Calculated properties

Mg2Hg2IO6 [C2/m] was studied in r²SCAN, where its volume of the conventional unit cell (Z = 2) equals 349.1 Å³ and its volume per atom equals 15.87 Å³. SnSi<sub>3</sub>GeC<sub>5</sub> [No. 20] was studied in MACE-MPA-0 (machine-learned potential), where its volume of the conventional unit cell equals 477.6 Å³, its number of atoms in the cell equals 40 and its volume per atom equals 11.94 Å³. Cd<sub>7</sub>Pb [No. 123] was studied in PBE, where its volume of the conventional unit cell equals 185.3 Å³ and its number of atoms in the cell equals 8. Within r²SCAN+SOC, Au<sub>2</sub>Ga<sub>2</sub>Sb [No. 194] is found to have a volume of the conventional unit cell (10 atoms) of 208.0 Å³. Si6Sb3As [Pm] was studied in HSE06+D3, where its volume of the conventional unit cell (10 atoms) equals 235.7 Å³. scrutinyite (plumbic oxide) was studied in PBEsol, where its volume of the conventional unit cell (Z = 4) equals 164.8 Å³. RbHf<sub>3</sub>TiN<sub>5</sub> [No. 160] was studied in r²SCAN, where its volume of the conventional unit cell (hexagonal axes) equals 384.6 Å³ and its number of formula units Z equals 3. Within r²SCAN+rVV10, In<sub>3</sub>Te [No. 166] is found to have a volume of the conventional unit cell (hexagonal axes) of 345.4 Å³ and a number of atoms in the cell of 12. Within r²SCAN, Ni<sub>4</sub>Au<sub>2</sub>CuAgPb<sub>8</sub> [No. 12] is found to have a volume of the conventional unit cell of 679.5 Å³, a number of formula units Z of 2 and a volume per atom of 21.24 Å³. TiGe3As4O2 [P1] was studied in MACE-MPA-0 (machine-learned potential), where its volume of the conventional unit cell equals 234.6 Å³ and its number of atoms in the cell equals 10. Within r²SCAN+U, CuOsF<sub>6</sub> [No. 163] is found to have a volume of the conventional unit cell of 207.2 Å³ and a number of atoms in the cell of 16. Na2VF6 [P-31m] was studied in PET-OMat-S (machine-learned potential), where its volume of the conventional unit cell equals 120.7 Å³ and its number of atoms in the cell equals 9. Within PBE+D3, CuAu-I ordered InGaAs2 [P-4m2] is found to have a volume of the conventional unit cell of 104.2 Å³, a number of formula units Z of 1 and a volume per atom of 26.06 Å³. lithium monoboride [No. 166] was studied in r²SCAN, where its volume of the conventional unit cell (hexagonal axes, Z = 6) equals 138.4 Å³. Within r²SCAN+D4, SbS<sub>3</sub>F<sub>5</sub> [No. 5] is found to have a volume of the conventional unit cell (Z = 2) of 349.2 Å³. In<sub>6</sub>PSb<sub>5</sub> [No. 21] was studied in r²SCAN+SOC, where its volume of the conventional unit cell equals 802.9 Å³ and its number of atoms in the cell equals 24.